DFT results

Within r2SCAN, Ni5Si in C2/m is found to have an elastic constant (C46) of -2.9 GPa.

Within r2SCAN, a Si_{Zn} center in amorphous zinc-tin-oxygen (20 at.% Zn, 20 at.% Sn and 60 at.% O) (mean across sites) (remark: the same calculation in HSE06 failed its lab check; a learned potential made the glass; only 3 of 6 sites gave a value) is found to have a transition level above valence band (+2/0) of 1.89 eV.

Np2MnK2Se6 in C2/m was studied in r2SCAN+rVV10 shifted to the HSE06 gap, where its refractive index at long wavelengths equals 2.40, its electronic permittivity equals 5.76, its refractive index at 589 nm equals 2.59, its birefringence at long wavelengths equals 0.343, its birefringence at 589 nm equals 0.784 and its onset of direct absorption at 1 per μm equals 1.90 eV.

Ni2Sc5Te in I4/mcm was studied in r2SCAN, where its absorption of a small sphere in water (400 to 700 nm) equals 17 μm²/μm³ and its absorption of a small sphere in water (700 to 1350 nm) equals 6.0 μm²/μm³.

A neutral V_{Hf} center (site 2 of 3) in Zr2Hf3CN4 in R3m (30-atom cell, μi = μi(pure element)) was studied in optB88-vdW (remark: doubtful: it includes the strain energy of another functional's geometry), where its formation energy equals 4.94 eV.

Within r2SCAN+rVV10, LaSn2Bi in P4/mmm is found to have a reflectance (450 nm) of 64 %, a reflectance (550 nm) of 67 %, a reflectance (633 nm) of 68 % and a reflectance (650 nm) of 68 %.

A H_{i} center in thulium oxide iodide (TmOI) in P4/nmm was studied in HSE06 (remark: 4f levels left out), where its transition level above valence band (+1/-1) equals 2.20 eV and its transition level below conduction band (+1/-1) equals 2.07 eV.

Ru3HfC in Pm-3m was studied in r2SCAN (remark: metallic, and in good metals electrons carry most of the heat), where its bulk over shear modulus equals 1.63, its longitudinal sound speed equals 6.50 km/s, its transverse sound speed equals 3.78 km/s, its mean sound speed equals 4.19 km/s, its Debye temperature equals 526 K and its minimum lattice thermal conductivity equals 1.4 W/(m K).

ordered TiFeIrAl0.5Ga0.5 in P-4m2 (1/1 SL) was studied in rMS-RPBEl, where its formation energy equals -0.78 eV per atom.

Within r2SCAN, Mn2CoAl3 in P4/mmm is found to have a states at the Fermi level of 0.36 per eV per atom.

Within r2SCAN with HSE06 band edges, Pm on Zn's site in ZnS in P3m1 (site 1b at 1/3 2/3 0.38, in the growth that favours it most) (remark: further charges may be stable) is found to have a formation energy with Fermi level in mid gap of 1.29 eV.

In2CuAgAu2 in P-4m2 was studied in PET-OMat-S (machine-learned potential) (remark: doubtful: the cell is unstable against strain in DFT), where its elastic constant C11 equals 66.66 GPa, its elastic constant C12 equals 72.68 GPa, its elastic constant C13 equals 71.23 GPa, its elastic constant C33 equals 85.62 GPa and its elastic constant C44 equals 11.34 GPa.

Within r2SCAN, Zn2Hf3Y2 in R3m is found to have an interband ε2 (3 eV) of 17 and an interband ε2 (5 eV) of 6.8.

Ga3Sc5 in C2/m was studied in r2SCAN, where its plasma frequency equals 1.59 eV, its rms Fermi velocity equals 1.55 ×10⁵ m/s, its resistivity times mean free path equals 33.4 ×10⁻¹⁶ Ω m², its lowest plasma frequency equals 1.13 eV, its highest plasma frequency equals 2.02 eV and its resistivity times mean free path along best axis equals 22.1 ×10⁻¹⁶ Ω m².

Within r2SCAN, In4AgCo2Ti4 in P2/m (remark: doubtful: the average over energy may be far from the value at the Fermi level itself, and can even change the other way) is found to have a density of states within about 0.4 eV of the Fermi level of 0.656 states/eV per atom.

Fe2Ba2Si2C in C2/m was studied in r2SCAN, where its elastic constant (C11) equals 117 GPa, its elastic constant (C12) equals 6.6 GPa, its elastic constant (C13) equals 24.2 GPa, its elastic constant (C22) equals 100 GPa, its elastic constant (C23) equals 31.3 GPa and its elastic constant (C33) equals 66.8 GPa.

Within r2SCAN, Pt5Pd2Ta in I4/mmm is found to have a colour CIELAB (L*) of 83, a colour CIELAB (a*) of 2, a colour CIELAB (b*) of 2 and a colour CIELAB (C*) of 3.

VK2P2S7 in C2/m was studied in r2SCAN+rVV10, where its electrons per atom (filled shells, K 3p) equals 6.0, its band centre from the valence band top (filled shells, K 3p) equals -13.30 eV, its electrons per atom (filled shells, V 3d) equals 3.6, its band centre from the valence band top (filled shells, V 3d) equals -1.68 eV, its electrons per atom (filled shells, P 3p) equals 2.9 and its electrons per atom (filled shells, S 3p) equals 4.7.

Within HSE06, Si on Zr's site next to Sr on Zr's site in monoclinic ZrO2 in P21/c (remark: the host may rearrange around Si_Zr–Sr_Zr(0); a level of Si_Zr–Sr_Zr may be missing) is found to have a transition level above valence band (0/-2) of 1.59 eV and a transition level below conduction band (0/-2) of 3.62 eV.

Within Boltzmann equation in r2SCAN+U, MgVO3 in Cmcm (remark: without scattering by spins) is found to have a ratio of the best direction's lattice thermal conductivity to the worst's at 600 K by the Boltzmann equation in r2SCAN+U of 1.47, a lattice thermal conductivity in its worst direction at 600 K by the Boltzmann equation in r2SCAN+U of 4.46 W/(m K) and a mean lattice thermal conductivity in r2SCAN+U at 600 K of 5.64 W/(m K).

AuNi4Sc5 in P4/mmm was studied in r2SCAN (remark: metallic, and in good metals electrons carry most of the heat), where its bulk over shear modulus equals 2.67, its longitudinal sound speed equals 5.12 km/s, its transverse sound speed equals 2.56 km/s, its mean sound speed equals 2.87 km/s, its Debye temperature equals 337 K and its minimum lattice thermal conductivity equals 0.88 W/(m K).

Zn2YLaGe2 in P6_3/mmc was studied in r2SCAN (remark: metallic, and in good metals electrons carry most of the heat), where its electronic thermal conductivity by Wiedemann Franz at 300 K equals 20 W/(m K), its bulk over shear modulus equals 1.39, its longitudinal sound speed equals 4.93 km/s, its transverse sound speed equals 2.99 km/s, its mean sound speed equals 3.31 km/s, its Debye temperature equals 354 K and its minimum lattice thermal conductivity equals 0.78 W/(m K).

Ca3MnSc3Se8 in R-3m was studied in r2SCAN, where its formation energy equals -1.92 eV per atom.

Within HSE06, PaSr2K3Te6 in C2/m is found to have a theoretical band gap of 2.35 eV.

Within RPBE, the (010) surface of MoRu6Al5 in Cmmm is found to have an adsorption energy of H by RPBE of -0.45 eV, an adsorption energy of S by RPBE of -1.622 eV and an adsorption energy of H less that of S by RPBE of 1.17 eV.

LaAgP4O12 in P21/c was studied in r2SCAN, where its electron Frohlich coupling equals 3.08, its electron polaron binding equals 177 meV, its electron polaron mass equals 1.2 m_e and its mean longitudinal polar phonon equals 55 meV.

Cu2HgO4 in P-1 was studied in r2SCAN+rVV10, where its bulk modulus equals 65 GPa.

Within r2SCAN, Sr6Bi2Al12O27 in R3 is found to have a bulk modulus of 90 GPa.

Within vdW-DF, Ru2Y3Ge4 in C2/m (remark: doubtful: it includes the strain energy of another functional's geometry) is found to have a formation energy of -0.66 eV per atom.

Within GW (G₀W₀@r2SCAN), β-SrGeP2O8 is found to have a theoretical least direct gap of 8.19 eV, a quasiparticle weight at valence top of 0.81, a quasiparticle weight at conduction bottom of 0.85, a theoretical band gap with spin-orbit coupling of 7.97 eV and a theoretical least direct gap with spin-orbit coupling of 8.19 eV.

Within r2SCAN with HSE06 band edges, In on Si's site in orthorhombic BaSi2 in Pnma (site 4c at 0.41 0.25 0.59, in the growth that favours it most) is found to have a formation energy with Fermi level in mid gap of 0.96 eV.

Ga2TeSe4 in I4/m was studied in r2SCAN + spin-orbit coupling, where its undoped conductivity over relaxation time (a, 900 K) equals 0.00029 ×10¹⁸ per Ω m s and its undoped conductivity over relaxation time (c, 900 K) equals 0.00021 ×10¹⁸ per Ω m s.